Calculated properties

We ran r2SCAN on BaSrPtO3 (C2/m) and found that its unit cell volume (24 atoms) is 394.7 Å³ and its volume per atom is 16.45 Å³.
We ran MACE-MPA-0 (machine-learned potential) on Ni₃Pt₄Mo₂ (C2/m) and found that its unit cell volume (18 atoms) is 252.0 Å³ and its volume per atom is 14.00 Å³.
We ran r2SCAN on Cu₂Mg (P6₃/mmc) and found that its cell volume (12 atoms) is 168.4 Å³.
We ran PBEsol on Al₅Cu (P-3m1) and found that its volume of the conventional unit cell (12 atoms) is 183.5 Å³.